Simulation summary

Ta4NiP (P4/mcc) was studied in r²SCAN, where its unit cell volume equals 185.0 Å³ and its number of formula units Z equals 2.
MgNi2TeO6 (P2_1/c) was studied in r²SCAN+U, where its unit cell volume (20 atoms) equals 208.8 Å³.